Computed values

| Formula | Space group | Method | Result |
|---|---|---|---|
| Nb5Au | P-1, No. 2 | r²SCAN | unit cell volume (Z = 1) 107.5 Å³ |
| NbWS2Se2 | P3m1, No. 156 | PBE+D3(BJ) | cell volume V 114.9 Å³; number of atoms in the cell 6 |